DFT results

Q: What does r²SCAN+rVV10 give for the Nb<sub>4</sub>AlC<sub>3</sub> (0001)/cubic GeTe (111) interface?
A: The shortest distance across is 2.68 Å and the interface dipole is 0.37 eV.

Q: What does r²SCAN+rVV10 give for Fd-3m Ca2Ta2O7(100) on P41212 SiO2(001)?
A: The shortest distance across is 1.60 Å and the interface dipole is -2.55 eV.